Q: What does r2SCAN give for orthorhombic Sc-Pt-Al compound ScPt2Al (space group Pmmm)?
A: The mean atoms-in-molecules (AIM) basin volume for Sc is 10.2 Å^3, the mean atoms-in-molecules (AIM) basin volume for Pt is 24.1 Å^3 and the mean atoms-in-molecules (AIM) basin volume for Al is 5.0 Å^3.

Task: estimate the r²SCAN+rVV10 result for TlAgTcCl6 (space group P-31c).
Answer: mean atoms-in-molecules (AIM) basin volume for Tl 31.5 Å^3, mean atoms-in-molecules (AIM) basin volume for Ag 20.0 Å^3, mean atoms-in-molecules (AIM) basin volume for Tc 12.5 Å^3 and mean atoms-in-molecules (AIM) basin volume for Cl 30.3 Å^3

Q: What does r2SCAN give for rhombohedral P1 S1 Zr2 (space group R3m)?
A: The mean atoms-in-molecules (AIM) basin volume for Zr is 14.3 Å^3, the mean atoms-in-molecules (AIM) basin volume for P is 22.1 Å^3 and the mean atoms-in-molecules (AIM) basin volume for S is 22.9 Å^3.

Q: What does r²SCAN+rVV10 give for triclinic C6H14ClNO3Zn (space group P-1)?
A: The mean atoms-in-molecules (AIM) basin volume for N is 8.5 Å^3, the mean atoms-in-molecules (AIM) basin volume for H is 5.4 Å^3, the mean atoms-in-molecules (AIM) basin volume for Zn is 10.7 Å^3, the mean atoms-in-molecules (AIM) basin volume for C is 7.5 Å^3, the mean atoms-in-molecules (AIM) basin volume for O is 13.7 Å^3 and the mean atoms-in-molecules (AIM) basin volume for Cl is 32.2 Å^3.